First-principles data

r2SCAN meta-GGA run on cubic TiNbRe2 (space group Fm-3m) finished: magnetic moment = 0.00 μB/formula unit
WC run on FeCoGa2 (space group P4/mmm) finished: total spin moment per formula unit = 0.34 μB
r2SCAN meta-GGA run on HfNbFe3Al (space group R3m) finished: net magnetic moment = 0.00 μB per formula unit
HSE06 hybrid DFT run on tetragonal Nb4Mn5Al (space group P4/mmm) finished: magnetic moment per formula unit = 5.66 μB
DFT (PBE) run on FeCo (space group Cmmm) finished: total spin moment = 4.37 μB/formula unit
r2SCAN meta-GGA run on rhombohedral CaAgFeF6 (space group R-3) finished: total magnetic moment per formula unit = 0.00 μB
r2SCAN meta-GGA run on orthorhombic MnFe (space group Pmma) finished: total spin moment per formula unit = 0.00 μB
r2SCAN meta-GGA run on rhombohedral NaDyTi2O6 (space group R3) (remark: 4f moments left out) finished: magnetic moment = 0.00 μB/formula unit